crystal; space group; method; remark; Pugh's ratio B/G; vl [km/s]; sound velocity vT (shear mode) [km/s]; average sound speed v_avg [km/s]; characteristic Debye temperature Θ [K]; lower limit of lattice thermal conductivity [W m-1 K-1]
Pd8BiP2; C2/m, no. 12; r2SCAN; metallic, and in good metals electrons carry most of the heat; 4.24; 4.30; 1.82; 2.06; 244; 0.70
Y2NiRh3Ga4; P-4m2, no. 115; r2SCAN; metallic, and in good metals electrons carry most of the heat; 4.41; 4.70; 1.96; 2.22; 255; 0.72
TiMnRhGe; F-43m; r2SCAN; -; 1.91; 6.55; 3.64; 4.06; 512; 1.4
BaGe2P2; P42mc, no. 105; r2SCAN; -; 1.55; 4.68; 2.76; 3.05; 311; 0.66
CaHf4(PO4)6; R-3; r2SCAN; -; 1.89; 5.96; 3.32; 3.70; 452; 1.2
Ca3Fe2Zr2SiO12; I41/acd, no. 142; r2SCAN+U; -; 1.98; 7.14; 3.93; 4.38; 560; 1.5
CuHfNS; R-3m; r2SCAN; -; 2.49; 5.25; 2.68; 3.00; 371; 1.0
Cs3PaSe8; I-42m, no. 121; r2SCAN+rVV10; -; 2.08; 2.50; 1.35; 1.51; 137; 0.27
Ba3Sr2Au2; C2/m, no. 12; r2SCAN; metallic, and in good metals electrons carry most of the heat; 1.70; 2.35; 1.35; 1.50; 126; 0.22
La3MgN; Pm-3m; r2SCAN+rVV10; metallic, and in good metals electrons carry most of the heat; 1.62; 4.44; 2.58; 2.87; 283; 0.59
Y2AuSi2; C2/m, no. 12; r2SCAN; metallic, and in good metals electrons carry most of the heat; 1.71; 5.06; 2.90; 3.22; 350; 0.81
Sr3Zn2In; P4/mmm; r2SCAN; metallic, and in good metals electrons carry most of the heat; 1.52; 3.45; 2.04; 2.26; 215; 0.43
Fe2Co5; C2/m, no. 12; r2SCAN; metallic, and in good metals electrons carry most of the heat; 1.77; 6.39; 3.62; 4.03; 536; 1.5
C12H8Cl2N4Ni; P21/c, no. 14; r2SCAN+rVV10; -; 2.38; 3.36; 1.74; 1.95; 256; 0.74
Y8SiSe4S3; R-3m, no. 166; r2SCAN; metallic, and in good metals electrons carry most of the heat; 1.65; 5.43; 3.15; 3.49; 365; 0.80
CeIr2Sn2; P4/nmm, no. 129; r2SCAN; metallic, and in good metals electrons carry most of the heat; 3.77; 3.95; 1.75; 1.97; 211; 0.53
LaAu3F12; R-3c, no. 167; r2SCAN; -; 3.20; 2.81; 1.32; 1.49; 173; 0.47
NbCo3Al2; P4/mmm, no. 123; r2SCAN; metallic, and in good metals electrons carry most of the heat; 1.50; 6.51; 3.86; 4.28; 549; 1.5
Pr2OSe2; P21/c, no. 14; r2SCAN; -; 2.20; 4.45; 2.37; 2.64; 272; 0.61
L12 LuAl3; Pm-3m; r2SCAN; metallic, and in good metals electrons carry most of the heat; 1.17; 5.66; 3.58; 3.94; 448; 1.0
V4Mn3Ga; Pmmm, no. 47; r2SCAN; metallic, and in good metals electrons carry most of the heat; 1.23; 5.51; 3.44; 3.79; 471; 1.2
GaNbF6; P312, no. 149; r2SCAN; -; 3.47; 2.21; 1.01; 1.14; 130; 0.35
Y3RuZn2; Cmmm, no. 65; r2SCAN; metallic, and in good metals electrons carry most of the heat; 2.10; 4.46; 2.41; 2.69; 287; 0.67
SrCaLaSbO6; P-1, no. 2; r2SCAN; -; 2.25; 6.15; 3.25; 3.63; 443; 1.2